Simulation summary

Zr2Ti2N3 (R-3m) | DFT (r2SCAN) | volume of the unit cell (hexagonal axes): 258.5 Å³ | number of formula units Z: 3 | volume per atom: 12.31 Å³
Au2In2Sb (P3m1) | DFT (PBEsol) | volume of the unit cell: 119.2 Å³ | number of formula units Z: 1 | volume per atom: 23.84 Å³
HgCd3Ca4Ge4 (I-42m, No. 121) | DFT (r2SCAN) | volume of the unit cell: 572.0 Å³ | number of formula units Z: 2
CdHg6Li (P4/mmm, No. 123) | optB86b-vdW | volume of the unit cell: 183.8 Å³ | number of formula units Z: 1
BiCd3ClI2 (Pm, No. 6) | DFT (r2SCAN) | volume of the unit cell: 273.6 Å³ | number of atoms in the cell: 7
Pd3Se (Cmcm) | DFT (r2SCAN) | volume of the unit cell: 266.6 Å³ | number of formula units Z: 4
Ti4InK4SbTe8 (P3m1, No. 156) | DFT (PBEsol) | volume of the unit cell (Z = 1): 532.6 Å³
Ag2CrF6 (C2) | r2SCAN+U | volume of the unit cell (18 atoms): 254.3 Å³
Mo3SiC4 (P-43m, No. 215) | DFT (PBEsol) | volume of the unit cell: 96.28 Å³ | number of formula units Z: 1
full-Heusler HfNi2Sn (Fm-3m) | N12 | volume of the unit cell: 237.7 Å³ | number of formula units Z: 4
1T-TiSe2 (P-3m1) | PBE+D3(BJ) | volume of the unit cell: 61.48 Å³ | number of formula units Z: 1
O3-CoNaO2 | DFT (PBEsol) | volume of the unit cell (hexagonal axes, 12 atoms): 111.3 Å³ | volume per atom: 9.274 Å³
Cd2SSe (Amm2) | DFT-LDA | volume of the unit cell: 178.1 Å³ | number of atoms in the cell: 8
ZnSbAs (Pna21) | r2SCAN+D4 | volume of the unit cell (Z = 4): 322.0 Å³
CdPd3 (Pm-3m, No. 221) | LAK | volume of the unit cell (4 atoms): 69.80 Å³
Cd5S5H2BrCl (Cmc21, No. 36) | HSE06+D3 | volume of the unit cell: 1324 Å³ | number of formula units Z: 4
DyPm2K3Te6 (C2/m, No. 12) | r2SCAN+rVV10 | volume of the unit cell: 860.9 Å³ | number of formula units Z: 2
Sc4RuRh3 (Pmmm) | DFT (r2SCAN) | volume of the unit cell (8 atoms): 131.5 Å³
ordered Cd0.4Mg0.6Te (I-4m2, No. 119) | DFT (r2SCAN) | volume of the unit cell (20 atoms): 686.3 Å³
Ti4CoAg (P4/mmm) | WC | volume of the unit cell: 91.67 Å³ | number of atoms in the cell: 6
LiMn3Co3P4 (P-6m2) | DFT (r2SCAN) | volume of the unit cell (11 atoms): 131.9 Å³ | volume per atom: 11.99 Å³
Ti4GeSb2 (I4/mcm, No. 140) | DFT (r2SCAN) | volume of the unit cell (Z = 4): 532.6 Å³
RuCoTi2Ge2 (Pmc21, No. 26) | DFT-LDA | volume of the unit cell (Z = 2): 166.8 Å³
C13H16O5 (C2, No. 5) | r2SCAN+rVV10 | volume of the unit cell: 1134 Å³ | number of atoms in the cell: 136